First-principles data

HSE predicts that O₃Pb₂ (P2₁/c) has a calculated smallest direct band-gap energy Eg,dir of 2.17 eV, a calculated band gap including spin-orbit coupling of 1.97 eV and a calculated smallest direct gap including spin–orbit coupling (SOC) of 2.14 eV.

r²SCAN predicts that Mg₃O₉Y₄ (R32) has a calculated smallest direct band-gap energy Eg,dir of 4.32 eV.

HSE predicts that AgSTeY (R-3m) has a calculated smallest direct band-gap energy Eg,dir of 2.73 eV, a calculated band gap including spin-orbit coupling of 2.00 eV and a calculated smallest direct gap including spin–orbit coupling (SOC) of 2.52 eV.

HSE predicts that HgMg₂S₃ (Cmc2₁) has a calculated smallest direct band-gap energy Eg,dir of 2.98 eV and a calculated band gap including spin-orbit coupling of 2.96 eV.

HSE gives O₃SiZn ilmenite a calculated smallest direct band-gap energy Eg,dir of 6.18 eV.

r2SCAN+U predicts that Ba3Pu4O12 (C2/m) has a calculated smallest direct band-gap energy Eg,dir of 1.48 eV and a calculated band gap including spin-orbit coupling of 1.13 eV.

HSE gives MgRb₂Sb₂Yb (P-4m2) a calculated smallest direct band-gap energy Eg,dir of 1.60 eV, a calculated band gap including spin-orbit coupling of 1.07 eV and a calculated smallest direct gap including spin–orbit coupling (SOC) of 1.08 eV.

HSE predicts that Na2YHgF8 (P-1) has a calculated smallest direct band-gap energy Eg,dir of 2.23 eV and a calculated band gap including spin-orbit coupling of 2.10 eV.